r2SCAN+rVV10 gives MnIn16GeAs6Se36 [P1, no. 1] a volume of the unit cell (Z = 1) of 1612 Å³.
DFT-LDA gives Li3SrInTe4 [P-43m, no. 215] a volume of the unit cell (9 atoms) of 286.4 Å³.
HSE gives Li3VS3Se [R3m, no. 160] a volume of the unit cell (hexagonal axes, Z = 3) of 648.6 Å³.
r²SCAN gives Cu4AlSi [P3m1, no. 156] a volume of the unit cell (Z = 1) of 72.36 Å³ and a volume per atom of 12.06 Å³.
MACE-MPA-0 (machine-learned potential) predicts that Zr2O [P42/mnm] has a volume of the unit cell of 98.82 Å³ and a number of formula units Z of 2.
r²SCAN predicts that FeB-type hafnium monosilicide has a volume of the unit cell of 135.1 Å³, a number of atoms in the cell of 8 and a volume per atom of 16.88 Å³.
PET-OMat-S (machine-learned potential) predicts that BaTaN2 [R-3m, no. 166] has a volume of the unit cell (hexagonal axes, 12 atoms) of 177.7 Å³ and a volume per atom of 14.81 Å³.
HSE gives ordered BeSe0.75S0.25 [Pmn21, no. 31] a volume of the unit cell of 261.4 Å³, a number of atoms in the cell of 16 and a volume per atom of 16.34 Å³.
r²SCAN predicts that CuGa2Si2 [Cmcm, no. 63] has a volume of the unit cell (Z = 16) of 1442 Å³.
GGA-PBEsol gives carobbiite (potassium fluoride) a volume of the unit cell of 149.7 Å³, a number of formula units Z of 4 and a volume per atom of 18.71 Å³.
PBE+D3(BJ) gives Ga3Se2S [Cm] a volume of the unit cell (24 atoms) of 566.6 Å³.
r²SCAN predicts that half-Heusler HfPdSn has a volume of the unit cell (Z = 4) of 252.2 Å³.